DFT results

HgZnO2 [#166] was studied in DFT (r2SCAN), where its Hg 5d orbital occupancy per atom equals 9.6, its mercury 5d band centre (filled states only, valence band top at zero) equals -7.23 eV, its Zn 3d orbital occupancy per atom equals 9.9, its zinc 3d band centre (filled states only, valence band top at zero) equals -4.41 eV, its O 2p orbital occupancy per atom equals 5.2 and its oxygen 2p band centre (filled states only, valence band top at zero) equals -2.87 eV.
MgRh2In [#123] was studied in DFT (r2SCAN), where its Rh 4d orbital occupancy per atom equals 8.6, its E_F-referenced center of mass of the occupied Rh 4d partial DOS equals -1.97 eV, its In 5s orbital occupancy per atom equals 1.1, its E_F-referenced center of mass of the occupied In 5s partial DOS equals -6.40 eV, its In 5p orbital occupancy per atom equals 2.3 and its E_F-referenced center of mass of the occupied In 5p partial DOS equals -3.36 eV.
Within DFT (r2SCAN), Ba2LaTaO6 [#12] is found to have a Ba 5p orbital occupancy per atom of 5.9, a barium 5p band centre (filled states only, valence band top at zero) of -10.72 eV, a La 5d orbital occupancy per atom of 1.3, a lanthanum 5d band centre (filled states only, valence band top at zero) of -2.20 eV, a La 4f orbital occupancy per atom of 0.3 and a lanthanum 4f band centre (filled states only, valence band top at zero) of -1.15 eV.
Within r²SCAN+rVV10, Tl2PbAt4 [Cmmm] is found to have a Tl 6s orbital occupancy per atom of 2.0, a thallium 6s band centre (filled states only, valence band top at zero) of -4.70 eV, a Tl 6p orbital occupancy per atom of 1.0, a thallium 6p band centre (filled states only, valence band top at zero) of -3.57 eV, a Pb 6s orbital occupancy per atom of 2.0 and a lead 6s band centre (filled states only, valence band top at zero) of -7.98 eV.